Calculated properties

A two-dimensional crystal of Bi₄Sb₂S₂Te₇ was studied in r²SCAN+D3(BJ)-ATM (remark: doubtful), where its conduction band minimum below the vacuum level equals 4.5 eV.
Within DFT-r2SCAN, the (11-20) YScO₃ surface in No. 185 (top layer Sc₃O₆, then Y₆O₆, from the bulk band edges) is found to have a conduction band minimum below the vacuum level of 2.2 eV.
Within DFT-HSE06, the (010) SrLaMnTaO₆ surface in No. 7 (top layer O, then O, from the bulk band edges) is found to have a conduction band minimum below the vacuum level of 1.7 eV.
Within DFT-HSE06, the (010) BiMg₂VO₆ surface in No. 63 (top layer a half-occupied layer of O, then BiMg₂, from the bulk band edges) is found to have a conduction band minimum below the vacuum level of 1.1 eV.
Within optPBE-vdW, a two-dimensional crystal of NbSn₃S₈ (remark: doubtful: the k-points may have missed a band edge, or a crossing of bands) is found to have a conduction band minimum below the vacuum level of 5.9 eV.
Within DFT-r2SCAN, the (11-20) CsNO₃ surface in No. 144 (top layer 2 O, then O and Cs₃N₂O, from the bulk band edges) is found to have a conduction band minimum below the vacuum level of 2.3 eV.
Within DFT-HSE06, the (10-1) BaMn₃(P₂O₇)₂ surface in No. 14 (top layer a half-occupied layer of O, then Mn, a half-occupied layer of O, a half-occupied layer of O, P, a half-occupied layer of O and O, from the bulk band edges) is found to have a conduction band minimum below the vacuum level of 1.4 eV.
Within r²SCAN+rVV10, a (110) film of InP (about 10 Å thick, with Sb for the outermost P) is found to have a conduction band minimum below the vacuum level of 4.0 eV.
The (01-12) surface of delafossite LaCuO2 in R-3m (ending in O over LaCu, from the bulk band edges) was studied in DFT-HSE06, where its conduction band minimum below the vacuum level equals 1.4 eV.
Within HSE12s, the (001) orthorhombic SrSnO₃ surface in No. 62 (thickness t = 5.7 Å) is found to have a conduction band minimum below the vacuum level of 2.5 eV.
the (010) BaCu₂SnSe₄ surface in No. 40 (top layer Se, then Sn, from the bulk band edges) was studied in r²SCAN+rVV10, where its conduction band minimum below the vacuum level equals 4.5 eV.
Within DFT-r2SCAN, the (100) K₂PtH₄ surface in No. 136 (thickness t = 5.6 Å) is found to have a conduction band minimum below the vacuum level of 1.3 eV.
the (100) LuBiO₃ surface in No. 62 (thickness t = 12.2 Å) was studied in DFT-HSE06, where its conduction band minimum below the vacuum level equals 2.8 eV.
the (010) GeSiO₄ surface in No. 65 (thickness t = 15.3 Å) was studied in DFT (LDA), where its conduction band minimum below the vacuum level equals 5.5 eV.
The (001) surface of CsI4 in P21/c (ending in CsI over I, from the bulk band edges) was studied in r²SCAN+rVV10, where its conduction band minimum below the vacuum level equals 3.6 eV.
Within DFT (LDA), a sheet of HfSSe (remark: doubtful) is found to have a conduction band minimum below the vacuum level of 5.8 eV.